First-principles data

We ran DFT-r2SCAN on Hf$_{2}$TiPd$_{4}$Sb$_{4}$ (I$\bar{4}$2m) and found that its piezoelectric stress coefficient e$_{33}$ maximized over crystal orientation is 0.03 C/m², its maximum longitudinal piezoelectric strain coefficient is 0.2 pC/N, its maximum shear piezoelectric coefficient d is 0.8 pC/N, its unsigned hydrostatic piezo coefficient d$_{h}$ is 0.0 pC/N, its largest longitudinal piezoelectric voltage constant is 1.2 mV m/N and its max. coupling kt² is 0.0 %. When Ga$_{2}$SbAs (I$\bar{4}$2d) is calculated with r²SCAN+rVV10 and r²SCAN, the piezoelectric stress coefficient e$_{33}$ maximized over crystal orientation is 0.27 C/m², the maximum longitudinal piezoelectric strain coefficient is 2.6 pC/N, the maximum shear piezoelectric coefficient d is 4.5 pC/N, the unsigned hydrostatic piezo coefficient d$_{h}$ is 0.0 pC/N, the largest longitudinal piezoelectric voltage constant is 19.2 mV m/N and the max. coupling kt² is 0.4 %. When Mg$_{2}$SnSiAs$_{4}$ (I$\bar{4}$) is calculated with r²SCAN+rVV10 and r²SCAN, the piezoelectric stress coefficient e$_{33}$ maximized over crystal orientation is 0.14 C/m², the maximum longitudinal piezoelectric strain coefficient is 1.9 pC/N, the maximum shear piezoelectric coefficient d is 3.6 pC/N, the unsigned hydrostatic piezo coefficient d$_{h}$ is 0.0 pC/N, the largest longitudinal piezoelectric voltage constant is 18.1 mV m/N and the max. coupling kt² is 0.2 %. When Mn2FeTaO6 (R3) is calculated with r²SCAN+U and HSE06, the piezoelectric stress coefficient e$_{33}$ maximized over crystal orientation is 2.00 C/m², the maximum longitudinal piezoelectric strain coefficient is 10.2 pC/N, the maximum shear piezoelectric coefficient d is 18.6 pC/N, the unsigned hydrostatic piezo coefficient d$_{h}$ is 6.2 pC/N, the largest longitudinal piezoelectric voltage constant is 41.0 mV m/N and the max. coupling kt² is 6.6 %. We ran DFT-r2SCAN on MgZrWO6 (P42nm) and found that its piezoelectric stress coefficient e$_{33}$ maximized over crystal orientation is 0.37 C/m², its maximum longitudinal piezoelectric strain coefficient is 1.6 pC/N, its maximum shear piezoelectric coefficient d is 3.7 pC/N, its unsigned hydrostatic piezo coefficient d$_{h}$ is 1.0 pC/N, its largest longitudinal piezoelectric voltage constant is 4.8 mV m/N and its max. coupling kt² is 0.1 %. When gillespite II (BaFeSi$_{4}$O$_{10}$) is calculated with r²SCAN+U and HSE06, the piezoelectric stress coefficient e$_{33}$ maximized over crystal orientation is 0.06 C/m², the maximum longitudinal piezoelectric strain coefficient is 1.2 pC/N, the maximum shear piezoelectric coefficient d is 6.2 pC/N, the unsigned hydrostatic piezo coefficient d$_{h}$ is 0.0 pC/N, the max. coupling kt² is 0.1 % and the maximum TSM electromechanical coupling k² is 0.6 %. When CaZrV2O8 (I-4m2) is calculated with DFT-r2SCAN, the piezoelectric stress coefficient e$_{33}$ maximized over crystal orientation is 0.01 C/m², the maximum longitudinal piezoelectric strain coefficient is 0.2 pC/N, the maximum shear piezoelectric coefficient d is 1.2 pC/N, the unsigned hydrostatic piezo coefficient d$_{h}$ is 0.0 pC/N, the largest longitudinal piezoelectric voltage constant is 1.5 mV m/N and the max. coupling kt² is 0.0 %. When ZnAlON (Pca2$_{1}$) is calculated with DFT-r2SCAN, the piezoelectric stress coefficient e$_{33}$ maximized over crystal orientation is 0.81 C/m², the maximum longitudinal piezoelectric strain coefficient is 5.0 pC/N, the maximum shear piezoelectric coefficient d is 10.8 pC/N, the unsigned hydrostatic piezo coefficient d$_{h}$ is 1.7 pC/N, the largest longitudinal piezoelectric voltage constant is 55.5 mV m/N and the max. coupling kt² is 3.4 %. When LiNbO3-type ZnGeO$_{3}$ (R3c) is calculated with DFT-r2SCAN, the piezoelectric stress coefficient e$_{33}$ maximized over crystal orientation is 1.99 C/m², the maximum longitudinal piezoelectric strain coefficient is 6.4 pC/N, the maximum shear piezoelectric coefficient d is 5.6 pC/N, the unsigned hydrostatic piezo coefficient d$_{h}$ is 5.0 pC/N, the largest longitudinal piezoelectric voltage constant is 26.1 mV m/N and the max. coupling kt² is 4.8 %.